When orthorhombic gadolinium oxycarbonate [Cmcm] is calculated with r²SCAN, the energy above hull is 0.0 meV/atom, the cohesive energy is 6.72 eV/atom and the density is 6.67 g/cm³.
When NaOsO3 [Pnma] is calculated with r²SCAN, the energy above hull is 7 meV/atom, the cohesive energy is 4.98 eV/atom, the density is 8.03 g/cm³ and the formation energy with spin-orbit coupling is -1.444 eV/atom.
We ran r2SCAN+rVV10 on NH4Au(SCN)2 [C2/c] and found that its energy above hull is 158 meV/atom, its cohesive energy is 4.14 eV/atom, its density is 3.34 g/cm³ and its formation energy with spin-orbit coupling is -0.043 eV/atom.
When PbTaSbO6 [P-31c] is calculated with r²SCAN, the energy above hull is 51 meV/atom, the cohesive energy is 5.48 eV/atom, the density is 7.62 g/cm³ and the formation energy with spin-orbit coupling is -2.063 eV/atom.
We ran r2SCAN+rVV10 on orthorhombic Np₂LiKSe₄ [Cmcm] and found that its energy above hull is 6 meV/atom, its cohesive energy is 4.64 eV/atom, its density is 6.28 g/cm³ and its formation energy with spin-orbit coupling is -1.694 eV/atom.
When trigonal K₂PaP₂O₈ [P-3] is calculated with r²SCAN, the energy above hull is 0.0 meV/atom, the cohesive energy is 5.71 eV/atom, the density is 3.69 g/cm³ and the formation energy with spin-orbit coupling is -2.821 eV/atom.
When rhombohedral SnZrO₃ [R-3] is calculated with r2SCAN+rVV10, the energy above hull is 165 meV/atom, the cohesive energy is 6.30 eV/atom, the density is 4.97 g/cm³ and the formation energy with spin-orbit coupling is -2.697 eV/atom.
We ran r2SCAN+U on orthorhombic WUTlO₆ [Imma] and found that its energy above hull is 48 meV/atom and its density is 7.67 g/cm³.
When orthorhombic manganese selenide [Amm2] is calculated with r²SCAN, the energy above hull is 114 meV/atom, the cohesive energy is 3.71 eV/atom and the density is 4.67 g/cm³. When MnSe (cubic, Fm-3m) is measured, the density is 5.35 g/cm³. When MnSe (α, Fm-3m) is measured, the cohesive energy is 697.5 kJ/mol (298 K, mass spectrometry).
When monoclinic Cd₅AgCl₁₂ [C2/m] is calculated with r2SCAN+rVV10, the energy above hull is 12 meV/atom, the cohesive energy is 2.70 eV/atom and the density is 4.12 g/cm³.
We ran r²SCAN on tetragonal AlBe₂LiSe₄ [I-42m] and found that its energy above hull is 48 meV/atom, its cohesive energy is 3.91 eV/atom and its density is 3.86 g/cm³.
When cubic zinc peroxide [Pa-3] is calculated with r²SCAN, the energy above hull is 213 meV/atom, the cohesive energy is 3.27 eV/atom and the density is 5.59 g/cm³. In experiments on ZnO2 (Pa-3), the density is 5.6 g/cm³ (cubic, X-ray density, Z = 4).
When C10H8ClNO [P-1] is calculated with r2SCAN+rVV10, the energy above hull is 257 meV/atom, the cohesive energy is 5.11 eV/atom and the density is 1.62 g/cm³.
When rhombohedral GaYPo₂ [R-3m] is calculated with r2SCAN+rVV10, the energy above hull is 94 meV/atom, the cohesive energy is 3.88 eV/atom, the density is 7.31 g/cm³ and the formation energy with spin-orbit coupling is -0.710 eV/atom.
We ran r²SCAN on cubic UPa₃K₄O₁₂ [Im-3m] and found that its energy above hull is 1 meV/atom, its cohesive energy is 6.43 eV/atom, its density is 6.48 g/cm³ and its formation energy with spin-orbit coupling is -3.348 eV/atom.
We ran r2SCAN+rVV10 on MgCdTe2 [Amm2] and found that its energy above hull is 71 meV/atom, its cohesive energy is 2.74 eV/atom, its density is 4.79 g/cm³ and its formation energy with spin-orbit coupling is -0.694 eV/atom.